Hf2Ni2Sn (P4/mbm) was studied in DFT-r2SCAN, where its Hf-5d N(EF) per eV per Hf atom equals 0.46, its Ni-3d N(EF) per eV per Ni atom equals 0.24, its Sn-5s N(EF) per eV per Sn atom equals 0.019 and its Sn-5p N(EF) per eV per Sn atom equals 0.17.

Within DFT-r2SCAN, Y2Pt4AgGe3 (P-4m2) is found to have an Y-4d N(EF) per eV per Y atom of 0.89, a Pt-5d N(EF) per eV per Pt atom of 0.57, an Ag-4d N(EF) per eV per Ag atom of 0.11, a Ge-4s N(EF) per eV per Ge atom of 0.036 and a Ge-4p N(EF) per eV per Ge atom of 0.65.

Ca2Mn2P2N (C2/m, No. 12) was studied in DFT-r2SCAN, where its Ca-3d N(EF) per eV per Ca atom equals 0.059, its Mn-3d N(EF) per eV per Mn atom equals 0.30, its P-3p N(EF) per eV per P atom equals 0.21 and its N-2p N(EF) per eV per N atom equals 0.086.

MgPt2Al (Fm-3m, No. 225) was studied in DFT-r2SCAN, where its Pt-5d N(EF) per eV per Pt atom equals 0.34 and its Al-3p N(EF) per eV per Al atom equals 0.38.